{"formula": "GdIrSi₃", "sg": "I4mm, #107", "xc": "HSE06", "lowest zone-center optical phonon frequency (negative if imaginary) [cm^-1]": 102.8}
{"formula": "SOI₂", "sg": "P2₁/m, #11", "xc": "SevenNet-l3i5+D3(BJ) (machine-learned potential)", "lowest zone-center optical phonon frequency (negative if imaginary) [cm^-1]": 16.06}
{"formula": "ZrPbO₄", "sg": "I4₁md, #109", "xc": "HSE06", "lowest zone-center optical phonon frequency (negative if imaginary) [cm^-1]": 63.16}
{"formula": "vanadium monoselenide", "sg": "P6̄m2, #187", "xc": "PET-OMat-S (machine-learned potential)", "lowest zone-center optical phonon frequency (negative if imaginary) [cm^-1]": 243.4}